{"compound": "TiHf", "space_group": "P-6m2, no. 187", "method": "r2SCAN", "conventional cell volume [Å³]": 39.98, "number of formula units Z": 1}
{"compound": "BiGaNi2TiHf", "space_group": "Fdd2, no. 43", "method": "HSE06", "conventional cell volume [Å³]": 832.0, "number of atoms in the cell": 48}
{"compound": "SnSi3", "space_group": "Pmmn", "method": "MS-B86bl", "conventional cell volume [Å³]": 189.0, "number of formula units Z": 2}
{"compound": "GaAl5P2As4", "space_group": "C2, no. 5", "method": "GFN1-xTB (tight binding)", "conventional cell volume (Z = 2) [Å³]": 409.0}
{"compound": "SnPbSc2O6", "space_group": "R-3, no. 148", "method": "r2SCAN", "conventional cell volume (hexagonal axes, Z = 3) [Å³]": 423.5}
{"compound": "PbSnO3", "space_group": "Fd-3m", "method": "r2SCAN", "conventional cell volume [Å³]": 1198, "number of formula units Z": 16}
{"compound": "WNb2HfO8", "space_group": "Pmmm, no. 47", "method": "PET-OMat-S (machine-learned potential)", "conventional cell volume [Å³]": 149.8, "number of formula units Z": 1, "volume per atom [Å³]": 12.48}
{"compound": "Sr2NH", "space_group": "P-3m1, no. 164", "method": "PBEsol", "conventional cell volume (4 atoms) [Å³]": 76.25}
{"compound": "α-AlO2H", "method": "AM05", "conventional cell volume [Å³]": 117.6, "number of formula units Z": 4}
{"compound": "Hf2SrPbO6", "space_group": "P4/mmm, no. 123", "method": "PBEsol", "conventional cell volume [Å³]": 137.9, "number of formula units Z": 1}
{"compound": "KCd4As3", "space_group": "R-3m", "method": "r2SCAN", "conventional cell volume (hexagonal axes, Z = 3) [Å³]": 634.1}
{"compound": "LaCsS2", "space_group": "R-3m, no. 166", "method": "r2SCAN", "conventional cell volume (hexagonal axes, Z = 3) [Å³]": 394.5}
{"compound": "FeMnSe4", "space_group": "C2/m, no. 12", "method": "r2SCAN+rVV10", "conventional cell volume [Å³]": 241.9, "number of formula units Z": 2}
{"compound": "15R-ZnS", "method": "Stillinger-Weber (force field)", "conventional cell volume (hexagonal axes) [Å³]": 592.5, "number of formula units Z": 15, "volume per atom [Å³]": 19.75}
{"compound": "LiHSO4", "space_group": "P1, no. 1", "method": "r2SCAN+rVV10", "conventional cell volume (Z = 1) [Å³]": 75.25}
{"compound": "OsKCsO4", "space_group": "I-4, no. 82", "method": "r2SCAN+D3(BJ)", "conventional cell volume [Å³]": 351.0, "number of atoms in the cell": 14}
{"compound": "Nb3C2", "space_group": "C2/m, no. 12", "method": "PET-OMAD-S (machine-learned potential)", "conventional cell volume (10 atoms) [Å³]": 127.3, "volume per atom [Å³]": 12.73}
{"compound": "ZnTe", "space_group": "F-43m, no. 216", "method": "r2SCAN", "conventional cell volume (8 atoms) [Å³]": 226.4, "volume per atom [Å³]": 28.30}
{"compound": "Ti2CdAu", "space_group": "P21/m", "method": "PET-OMat-S (machine-learned potential)", "conventional cell volume [Å³]": 288.6, "number of atoms in the cell": 16}
{"compound": "In2Sr2O5", "space_group": "I-42m, no. 121", "method": "r2SCAN", "conventional cell volume (Z = 2) [Å³]": 289.7}
{"compound": "Ga2Ir2Ge", "space_group": "P-3m1, no. 164", "method": "SG4", "remark": "doubtful: it relaxed to a cell whose proportions differ from the given one's by over 8%", "conventional cell volume [Å³]": 78.58, "number of atoms in the cell": 5}
{"compound": "PdTeSe", "space_group": "C2/m, no. 12", "method": "PET-OMat-S (machine-learned potential)", "conventional cell volume [Å³]": 274.9, "number of formula units Z": 4}
{"compound": "Zr2TiSSe5", "space_group": "Cm", "method": "r2SCAN+D3(BJ)", "conventional cell volume (Z = 2) [Å³]": 429.7, "volume per atom [Å³]": 23.87}
{"compound": "Ba2ZnCd", "space_group": "P4/mmm", "method": "WC", "conventional cell volume (4 atoms) [Å³]": 134.9}